Calculations on Pd2AuMg (space group No. 131) (uniaxial strain ε = +1% along [110]) with r2SCAN yield an average transverse strain of -0.326 %.
With HSE06, we obtain for a nearest-neighbor H_i–V_O pair in anatase (titania) (remark: shallow levels aren't counted) a highest stable charge state q_max of 3 e.
With r2SCAN, we obtain for YPd2CuAl4 (space group No. 166) a hyperbolic window width of 0.00 eV and an average interband contribution to Im(ε) in the 800–2500 nm range of 30.
With r2SCAN, we obtain for LaSc4Pd5 (space group No. 123) a resistivity–mean free path product along the worst axis of 41.3 ×10⁻¹⁶ Ω m².
Calculations on Ba5V3O12F (space group No. 176) (T = 300 K) with r2SCAN yield an upper cut-off frequency enclosing 50% of the integrated spectral thermal conductivity κ(ω) for 100 nm grains of 36 cm^-1 and an upper cut-off frequency enclosing 90% of the integrated spectral thermal conductivity κ(ω) for 100 nm grains of 150 cm^-1.
With HSE06, we obtain for C6H20I4N2O2Pb (space group No. 14) a calculated minimum vertical gap between the valence and conduction bands of 2.56 eV, a calculated Eg^SOC of 1.64 eV and a calculated direct band gap with SOC of 1.64 eV.
Calculations on Ce3TcI3 (space group No. 11) with r²SCAN+rVV10 yield a μ_Tc of -0.14 μ_B.
With r2SCAN, we obtain for Ba3(BO3)P (space group No. 194) a root-mean-square displacement of Ba along one axis at 0 K of 0.040 Å, a root-mean-square displacement of B along one axis at 0 K of 0.055 Å, a root-mean-square displacement of P along one axis at 0 K of 0.060 Å and a root-mean-square displacement of O along one axis at 0 K of 0.063 Å.